{"formula": "rhombohedral Cs3SrIn3I8", "sg": "R-3m, No. 166", "xc": "r2SCAN+rVV10", "conventional cell volume (hexagonal axes) [Å³]": 2282, "number of atoms in the cell": 45}
{"formula": "tetragonal Ba2MgAu4Ge3", "sg": "P-4m2, No. 115", "xc": "DFT-r2SCAN", "conventional cell volume [Å³]": 230.8, "number of formula units Z": 1}
{"formula": "orthorhombic La2Ni8PtSi", "sg": "Immm, No. 71", "xc": "HISS", "cell volume [Å³]": 344.7, "number of formula units Z": 2, "volume per atom [Å³]": 14.36}
{"formula": "tetragonal zinc tin antimonide (ZnSnSb2)", "sg": "I-42d, No. 122", "xc": "DFT-r2SCAN", "unit-cell volume (16 atoms) [Å³]": 504.7}
{"formula": "tetragonal Ba4LaSe5", "sg": "I4/mmm, No. 139", "xc": "r2SCAN+rVV10", "conventional cell volume [Å³]": 682.4, "number of atoms in the cell": 20}
{"formula": "MgHgO2", "sg": "Pmmn", "xc": "PET-OMAD-S (machine-learned potential)", "cell volume V [Å³]": 96.65, "number of atoms in the cell": 8}
{"formula": "monoclinic Sr3CaGe4", "sg": "Cm, No. 8", "xc": "MACE-MPA-0 (machine-learned potential)", "unit-cell volume [Å³]": 451.0, "number of formula units Z": 2}
{"formula": "Al3C2N", "sg": "P21/m", "xc": "DFT-r2SCAN", "cell volume (Z = 8) [Å³]": 534.7}
{"formula": "cubic NiBiSe", "sg": "P213, No. 198", "xc": "DFT-r2SCAN", "unit-cell volume (12 atoms) [Å³]": 240.6}
{"formula": "monoclinic SrYAuS3", "sg": "P21/m, No. 11", "xc": "DFT-r2SCAN", "cell volume [Å³]": 283.0, "number of formula units Z": 2}
{"formula": "rhombohedral Ba2AgSi", "sg": "R3m, No. 160", "xc": "DFT-PBEsol", "cell volume V (hexagonal axes, 12 atoms) [Å³]": 466.6, "volume per atom [Å³]": 38.89}
{"formula": "tetragonal SmAs2O4Br", "sg": "P4/mmm, No. 123", "xc": "MACE-MPA-0 (machine-learned potential)", "volume of the conventional unit cell [Å³]": 122.2, "number of atoms in the cell": 8, "volume per atom [Å³]": 15.28}